Simulation summary

monoclinic Ba₆Ag₂N(001) surface (P2₁/c), top layer Ba, then 2 Ag / r2SCAN meta-GGA / work function: 2.3 eV
α-NaFeO2-type KCeS₂ / r2SCAN+rVV10 / volume: 28 Å³/atom